Simulation summary

V2SnC (No. 166) was studied in DFT (r2SCAN), where its V 3d projected DOS at the Fermi level (states/eV per V atom) equals 0.99, its Sn 5s projected DOS at the Fermi level (states/eV per Sn atom) equals 0.040, its Sn 5p projected DOS at the Fermi level (states/eV per Sn atom) equals 0.26 and its C 2p projected DOS at the Fermi level (states/eV per C atom) equals 0.075.

Ag3ZnGa (No. 12) was studied in DFT (r2SCAN), where its Ag 4d projected DOS at the Fermi level (states/eV per Ag atom) equals 0.044, its Zn 3d projected DOS at the Fermi level (states/eV per Zn atom) equals 0.004, its Ga 4s projected DOS at the Fermi level (states/eV per Ga atom) equals 0.075 and its Ga 4p projected DOS at the Fermi level (states/eV per Ga atom) equals 0.46.

Within r²SCAN+U+rVV10, Ag3MoBr2Cl6 (C2/m) is found to have an Ag 4d projected DOS at the Fermi level (states/eV per Ag atom) of 0.25, a Mo 4d projected DOS at the Fermi level (states/eV per Mo atom) of 0.11, a Br 4p projected DOS at the Fermi level (states/eV per Br atom) of 0.35 and a Cl 3p projected DOS at the Fermi level (states/eV per Cl atom) of 0.11.

TiNb5Sb2 (No. 115) was studied in DFT (r2SCAN), where its Ti 3d projected DOS at the Fermi level (states/eV per Ti atom) equals 1.51, its Nb 4d projected DOS at the Fermi level (states/eV per Nb atom) equals 1.06, its Sb 5s projected DOS at the Fermi level (states/eV per Sb atom) equals 0.020 and its Sb 5p projected DOS at the Fermi level (states/eV per Sb atom) equals 0.12.

Within DFT (r2SCAN), SrCaMg2In2 (No. 164) is found to have a Sr 4d projected DOS at the Fermi level (states/eV per Sr atom) of 0.50, a Ca 3d projected DOS at the Fermi level (states/eV per Ca atom) of 0.38, an In 5s projected DOS at the Fermi level (states/eV per In atom) of 0.018 and an In 5p projected DOS at the Fermi level (states/eV per In atom) of 0.70.

Within DFT (r2SCAN), Mg6CuAg (No. 139) is found to have a Cu 3d projected DOS at the Fermi level (states/eV per Cu atom) of 0.046 and an Ag 4d projected DOS at the Fermi level (states/eV per Ag atom) of 0.023.

K2Au3 (No. 71) was studied in DFT (r2SCAN), where its Au 5d projected DOS at the Fermi level (states/eV per Au atom) equals 0.042.

Y2CoNi2 (No. 71) was studied in DFT (r2SCAN), where its Y 4d projected DOS at the Fermi level (states/eV per Y atom) equals 0.76, its Co 3d projected DOS at the Fermi level (states/eV per Co atom) equals 0.47 and its Ni 3d projected DOS at the Fermi level (states/eV per Ni atom) equals 0.32.

Within DFT (r2SCAN), La2Ni3P4 (No. 115) is found to have a La 5d projected DOS at the Fermi level (states/eV per La atom) of 0.27, a La 4f projected DOS at the Fermi level (states/eV per La atom) of 0.088, a Ni 3d projected DOS at the Fermi level (states/eV per Ni atom) of 0.52 and a P 3p projected DOS at the Fermi level (states/eV per P atom) of 0.24.

Sr2ZnAl (Amm2) was studied in DFT (r2SCAN), where its Sr 4d projected DOS at the Fermi level (states/eV per Sr atom) equals 0.79, its Zn 3d projected DOS at the Fermi level (states/eV per Zn atom) equals 0.009 and its Al 3p projected DOS at the Fermi level (states/eV per Al atom) equals 0.67.

ScMg3Pd2 (Pmc21) was studied in DFT (r2SCAN), where its Sc 3d projected DOS at the Fermi level (states/eV per Sc atom) equals 1.17 and its Pd 4d projected DOS at the Fermi level (states/eV per Pd atom) equals 0.12.

Y3Mg3Pd2Ga (No. 189) was studied in DFT (r2SCAN), where its Y 4d projected DOS at the Fermi level (states/eV per Y atom) equals 1.14, its Pd 4d projected DOS at the Fermi level (states/eV per Pd atom) equals 0.15, its Ga 4s projected DOS at the Fermi level (states/eV per Ga atom) equals 0.026 and its Ga 4p projected DOS at the Fermi level (states/eV per Ga atom) equals 0.84.